According to PET-MAD-S 1.6 (machine-learned potential), InCuAl2O4 (P-6m2) (-2.25% uniaxial strain along [11-20]) (remark: without LO-TO splitting) has a highest Γ-point phonon frequency of 783 cm^-1. According to r2SCAN+D3(BJ), ReWSe3Te (P3m1) (remark: without LO-TO splitting) has a highest Γ-point phonon frequency of 304 cm^-1. According to DFT (PBEsol), tetragonal FePdCu2 (P4mm) (+2% uniaxial deformation along [100], cell otherwise fixed) (remark: without LO-TO splitting) has a highest Γ-point phonon frequency of 256 cm^-1. At the DFT (r2SCAN) level, tetragonal Be2GeSiAs4 (I-4) (remark: without LO-TO splitting) shows a highest Γ-point phonon frequency of 550 cm^-1.